Simulation summary

Formula  Space group  Case  Method  Remark  Result
orthorhombic LaYO3  Pnma  O vacancy, site 8d at 0.19 0.57 0.69  HSE06  further charges may be stable  (2+/+) level relative to the valence band maximum 3.31 eV; (2+/+) level's depth below the conduction band minimum 3.02 eV; (+/0) level relative to the valence band maximum 4.28 eV; (+/0) level's depth below the conduction band minimum 2.05 eV; (0/-) level relative to the valence band maximum 5.36 eV; (0/-) level's depth below the conduction band minimum 0.97 eV
ordered Ga0.75Al0.25N  Cm  Ga vacancy, site 2a at 0.25 0 0.58  r2SCAN with HSE06 band edges  -  (0/-) level relative to the valence band maximum 1.60 eV; (0/-) level's depth below the conduction band minimum 2.12 eV; (2-/3-) level relative to the valence band maximum 2.78 eV; (2-/3-) level's depth below the conduction band minimum 0.95 eV
cubic Y2O3  Ia-3  defect pair of an O self-interstitial and an O self-interstitial  r²SCAN  O_i–O_i(-4) is lower with its parts further apart  (2-/4-) level relative to the valence band maximum 2.04 eV
SnYF7  P2_1/c  Sn self-interstitial  HSE06  further charges may be stable  (4+/2+) level relative to the valence band maximum 1.67 eV; (4+/2+) level's depth below the conduction band minimum 6.00 eV; (2+/0) level relative to the valence band maximum 5.00 eV; (2+/0) level's depth below the conduction band minimum 2.67 eV
zinc-blende SiGe  F-43m  B on Si's site next to interstitial F, an ordered alloy  HSE06  B_Si–F_i(0) can rearrange into a lower defect; B_Si–F_i can rearrange into a lower defect  (0/2-) level relative to the valence band maximum 0.89 eV; (0/2-) level's depth below the conduction band minimum 0.21 eV
ZrBaN2  P4/nmm  Ba self-interstitial  r2SCAN with HSE06 band edges  further charges may be stable  (2+/+) level relative to the valence band maximum 2.05 eV; (2+/+) level's depth below the conduction band minimum 0.02 eV; (+/0) level's depth below the conduction band minimum 0.00 eV
alpha-Al2O3  -  C dopant on an Al site  HSE06  the host may rearrange around C_Al(-3)  (-/3-) level relative to the valence band maximum 6.09 eV; (-/3-) level's depth below the conduction band minimum 2.02 eV
RhGeTe  Pbca  Te vacancy  r2SCAN with HSE06 band edges  further charges may be stable  (2+/+) level relative to the valence band maximum 0.34 eV; (2+/+) level's depth below the conduction band minimum 0.32 eV